1. LaCu₂O₄ (I4₁/a): r2SCAN meta-GGA isochoric heat capacity (50 K) 21.0 J/(mol K), isochoric heat capacity (100 K) 58.8 J/(mol K), isochoric heat capacity (200 K) 112.0 J/(mol K), isochoric heat capacity (298 K) 139.3 J/(mol K), isochoric heat capacity (600 K) 163.8 J/(mol K), isochoric heat capacity (1000 K) 170.8 J/(mol K)